Calculated properties

NaSrBN2 [Aem2] was studied in DFT-r2SCAN, where its volume of the conventional unit cell equals 310.4 Å³ and its number of atoms in the cell equals 20.
Within PBE+D3, Bi4ZnCdS8 [I-4] is found to have a conventional cell volume of 734.8 Å³ and a number of formula units Z of 2.
KNCO [R3m] was studied in DFT-PBEsol, where its volume of the conventional unit cell (hexagonal axes) equals 234.7 Å³ and its number of formula units Z equals 3.
Within DFT-r2SCAN, AgCu2 [I4/mmm] is found to have a cell volume of 80.67 Å³ and a number of formula units Z of 2.